| formula | space group | case | method | remark | result |
|---|---|---|---|---|---|
| quaternary Heusler VFeCoSi | - | using the VFeCoGa cell parameters | DFT (PBEsol) | without LO-TO splitting | highest Γ-point phonon frequency 317 cm⁻¹ |
| Li4MnTiO6 | C2 | - | r2SCAN+U | - | saturation magnetic polarisation J_s 0.34 T |
| R3m KBrO3(11-20) on P42/mnm TiO2(100) | - | - | r2SCAN+rVV10 | - | W_sep 0.576 J m-2; shortest nearest-neighbor distance across the interface 2.16 Å; potential step due to the interface dipole -2.04 eV |
| Mo3Fe8Ru | P3m1 | - | DFT (r2SCAN) | - | average volume per atom 12.9 A^3/atom |
| Ta4Nb2Mo | Cmmm | - | hybrid DFT (HSE06) | - | N(E) within ~0.4 eV of E_F 0.668 states/eV per atom; G_VRH 55.79 GPa; Hill-averaged Young's modulus 153.5 GPa; mixing enthalpy with respect to P6/mmm Ta4Nb3 and P6/mmm Ta4Mo3 -11.36 meV/atom; Poisson's ratio (Hill) 0.375; polycrystalline P-wave velocity 4.597 km/s |
| YVS3 | Pnma | - | DFT (r2SCAN) | - | second-order elastic constant C11 180 GPa; second-order elastic constant C12 63.1 GPa; second-order elastic constant C13 68.5 GPa; second-order elastic constant C22 143 GPa; second-order elastic constant C23 54.6 GPa; second-order elastic constant C33 126 GPa |
| NaLiTlBi | F-43m | - | r2SCAN+rVV10 | - | enthalpy of formation -0.38 eV per atom |
| La2Zr2O7 | Fd-3m | interstitial Zr, in the growth that favours it most | r2SCAN with HSE06 band edges | further charges may be stable | E_form (E_F at midgap) -1.55 eV |
| antimony telluride (Sb2Te3) | P-3m1 | - | HSE06 + spin-orbit coupling | - | thermopower S (undoped, T = 300 K) -48 μV/K; thermopower S (undoped, T = 600 K) -21 μV/K; thermopower S (undoped, T = 900 K) -10 μV/K |
| BeZnGe2Bi4 | I-4 | - | HISS | - | N(E) within ~0.2 eV of E_F 0.011 states/eV per atom |
| Co2NbSi2 | I4/mmm | +2.4% (100) biaxial strain, out-of-plane dimension fixed | DFT (r2SCAN) | without LO-TO splitting | highest Γ-point phonon frequency 507 cm⁻¹ |
| CuAu(101)/spinel-type MgGa2O4(001) interface | - | - | r2SCAN+rVV10 with HSE06 band edges | - | electron injection barrier 2.22 eV |
| MnAl2 | I4/mmm | double counting: fixed, bands: r2scan, kelvin: 600 | r2SCAN+DMFT at 600 K with a fixed double counting | - | minimum of the magnetic-ion character at the VBM and at the CBM (DMFT, 0 if gapless or if the gap is set by a wide band) 0.00 % |
| Ga(NH3)F3 | Aem2 | - | r2SCAN+rVV10 | - | electron mass parallel to the b-axis 0.52 m0; m_e* along a 0.54 m0; electron effective mass along c 0.54 m0 |
| CaPd(CO3)2 | R-3 | - | DFT (r2SCAN) | - | phonon cut-off frequency ν_max 1520 cm⁻¹; highest LO phonon frequency at Γ 1520 cm⁻¹; first moment of the normalized phonon density of states 543 cm⁻¹; Debye temp. (from avg. phonon frequency) 1042 K; largest gap in the phonon spectrum 295 cm⁻¹; ZPE 101.0 meV/atom |
| ordered Hf0.5Zr0.5In0.5Al0.5 | P4mm | using the HfTiInAl cell parameters | DFT (PBEsol) | - | N(E) within ~0.2 eV of E_F 0.679 states/eV per atom; average electron speed at the Fermi level 4.176 10⁵ m/s; polarization-averaged intraband plasma energy 4.915 eV; ω_p (basal plane) 5.649 eV; free-carrier plasma energy in the c direction 2.939 eV; ρ_0λ averaged over transport directions 10.67 10⁻¹⁶ Ω m² |
| NbMnNi2 | I4/mmm | on the lattice of MoMnNi2 | DFT (r2SCAN) | - | average nearest-neighbor distance 2.559 Å; average nearest-neighbor distance at the 12-coordinate Nb site 2.583 Å |
| SrIrPdAl2 | P4/nmm | - | DFT (r2SCAN) | - | hyperbolic bandwidth 0.00 eV; absorptive part ε_2 of the interband dielectric function averaged from 800 to 2500 nm 37 |
| TlAgTe | Pnma | (100) surface plane, outermost layer Tl, subsurface Ag, from the bulk band edges | r2SCAN+rVV10 | - | E_vac − E_VBM 4.32 eV |
| C28H18N4O8Zn2 | P-1 | - | r2SCAN+rVV10 | - | B/G ratio 3.27; v_l 3.98 km/s; transverse sound velocity 1.85 km/s; average acoustic velocity 2.09 km/s; Debye temperature 288 K; minimum lattice thermal conductivity 0.92 W m-1 K-1 |
| NbMo3 | Fm-3m | - | DFT (r2SCAN) | metallic, and in good metals electrons carry most of the heat | electronic thermal conductivity κ_e at 300 K estimated using the Wiedemann-Franz law 130 W m-1 K-1; B/G ratio 2.34; v_l 6.32 km/s; transverse sound velocity 3.30 km/s; average acoustic velocity 3.69 km/s; Debye temperature 435 K; minimum lattice thermal conductivity 1.1 W m-1 K-1 |
| ordered Hf0.5Ti0.5Cl3 | P-31m | - | DFT-LDA | doubtful: the k-mesh, or the interpolation on it, may be too coarse | spin polarization around the Fermi energy 49.17 %; maximum site-projected spin moment 0.507 μ_B |
| Rb2NaGaO3 | C2/m | - | DFT (r2SCAN) | - | electron DOS mass m_de 0.38 m0; effective density of states in the conduction band at 300 K 6e+18 per cm³; energy separation between the two lowest conduction bands 2.37 eV; effective mass (holes) 11 m0; hole DOS mass m_dh 8.6 m0; effective DOS N_v (T = 300 K) 6.3e+20 per cm³ |
| SrZrPd2 | P4/mmm | - | DFT (r2SCAN) | - | real dielectric function ε_1(633 nm) -3.7; imaginary relative permittivity (2nk) at 633 nm 15 |
| LiNi2P2 | I4/mmm | Cd substituting for Li, 1 in 5 | DFT (r2SCAN) | - | N(E) within ~0.4 eV of E_F 0.478 states/eV per atom |
| InP(110) [F-43m]/SrZrO3(110) [Pm-3m] heterojunction | - | - | r2SCAN+rVV10 with HSE06 band edges | - | hole barrier from InP into SrZrO3 2.79 eV; electron barrier from SrZrO3 into InP -0.681 eV |
| InAl5Sb6 | Pm | - | DFT (PBEsol) | doubtful: the result may have an error that comes from the set-up or the analysis | electron effective mass 0.15 m0 |
| NbMoNi6 | Pmm2 | - | DFT (r2SCAN) | - | ε_2 at 0.5 eV excluding the intraband (Drude) term 44; ε_2 at 0.75 eV excluding the intraband (Drude) term 39; ε_2 at 1 eV excluding the intraband (Drude) term 41; ε_2 at 1.25 eV excluding the intraband (Drude) term 43; ε_2 at 1.5 eV excluding the intraband (Drude) term 42; ε_2 at 2 eV excluding the intraband (Drude) term 39 |
| Cs2TaI5Cl | I4mm | - | r2SCAN+rVV10 | - | abs(m_spin) on Ta (SOC) 0.49 μ_B |
| KLYF (KLiYF5) | P21/c | Ba_K | r2SCAN with HSE06 band edges | - | number of unpaired electrons in the +1 charge state 0.00; number of unpaired electrons in the 0 charge state 1; number of unpaired electrons in the -1 charge state 0.00 |
| CdS0.3125Se0.6875/ZnS0.0625Te0.9375 grown on ZnS0.0625Te0.9375(001) | - | - | HSE06 + spin-orbit coupling | - | electron barrier from CdS0.3125Se0.6875 into ZnS0.0625Te0.9375 1.283 eV; hole barrier from CdS0.3125Se0.6875 into ZnS0.0625Te0.9375 -0.889 eV; calculated energy gap of CdS0.3125Se0.6875 1.547 eV; calculated energy gap of ZnS0.0625Te0.9375 1.942 eV |
| ordered MoS0.4Se1.2Te0.4 | P3m1 | using the Hf5S2Se6Te2 cell parameters | rVV10 | - | maximum site-projected spin moment 1.797 μ_B |